When InCl₃ (C2/m, #12) is calculated with r²SCAN+D3, the unit cell volume (Z = 4) is 426.1 Å³.
We ran r2SCAN on NbHfGe₂ (R3̄m, #166) and found that its unit cell volume (hexagonal axes) is 226.3 Å³ and its number of formula units Z is 3.
When L12 Fe₃Ge is calculated with HSE06, the unit cell volume (Z = 1) is 51.21 Å³.
We ran r2SCAN on LaMn2GeSi (I4mm) and found that its unit cell volume is 191.2 Å³ and its number of atoms in the cell is 10.
When Al₃CuPd₂ (P3̄m1, #164) is calculated with r2SCAN, the unit cell volume is 82.80 Å³ and the number of atoms in the cell is 6.
When Au₇Ta₅ (C2/m, #12) is calculated with MACE-MPA-0 (machine-learned potential), the unit cell volume is 417.9 Å³, the number of atoms in the cell is 24 and the volume per atom is 17.41 Å³.
We ran LDA on InLa₂H (P4/nmm, #129) and found that its unit cell volume is 194.4 Å³ and its number of formula units Z is 2.
When HfTi3N4 (Pm-3m) is calculated with PET-OMat-S (machine-learned potential), the unit cell volume (8 atoms) is 81.79 Å³.